Calculated properties

At the PET-OMAD-S (machine-learned potential) level, BaPb₂Te₃ [P-3m1] shows a compression modulus of 37 GPa. According to r²SCAN, MgCd5S6 [C222] has a compression modulus of 61 GPa. At the r²SCAN level, HfIn₄Pd₅ [P4/mmm] shows a compression modulus of 132 GPa. At the MACE-MPA-0 (machine-learned potential) level, RbCoO6I [P312] shows a compression modulus of 40 GPa. According to r²SCAN, Cu₂NiY₂ [C2/m] has a compression modulus of 64 GPa. At the r²SCAN level, C₃Co₅Sn₂Ti₅ [I4/mmm] shows a compression modulus of 192 GPa. At the r²SCAN level, As₆Hf₂Sr₃Zr [C2/m] shows a compression modulus of 74 GPa. According to r²SCAN+U+rVV10, CuO₃Rh [P-1] has a compression modulus of 178 GPa. According to r²SCAN, Al₄Co₂O₉ [P-3c1] has a compression modulus of 263 GPa. According to r²SCAN, Sr3AuSn3 [C2/m] has a compression modulus of 41 GPa. According to r²SCAN+rVV10, As₂CaSr [P-62m] has a compression modulus of 48 GPa. According to r²SCAN, Sc2ZnAl3 [Fmmm] has a compression modulus of 89 GPa. According to r²SCAN, Rh5Ge3 [Pbam] has a compression modulus of 183 GPa. At the r²SCAN level, MoSi₄Ti [F222] shows a compression modulus of 176 GPa. According to r²SCAN, Pd₂PtTi [P4/mmm] has a compression modulus of 219 GPa. According to r²SCAN, Hf₃O₁₂Y₄ [P-1] has a compression modulus of 174 GPa. At the GGA-PBEsol level, CuGe₂Ta [P4/nmm] shows a compression modulus of 164 GPa. According to MACE-MPA-0 (machine-learned potential), MgS₅Sn₄ [I4/m] (remark: doubtful: the cell is unstable against strain in DFT) has a compression modulus of 36 GPa. According to r²SCAN, BaF₄Sr [I4₁/amd] has a compression modulus of 67 GPa. At the r²SCAN+rVV10 level, BiIn₂Se₄ [I4/m] shows a compression modulus of 22 GPa. According to r²SCAN+rVV10, Pd21Ge8 [I41/a] has a compression modulus of 180 GPa. At the GGA-PBEsol level, Mg₂TiZr [P4mm] shows a compression modulus of 61 GPa. At the PET-MAD-S 1.6 (machine-learned potential) level, AgAlCuPt [Pmmm] shows a compression modulus of 144 GPa. At the r²SCAN+D4 level, AgSbSe₂ [R-3m] shows a compression modulus of 67 GPa.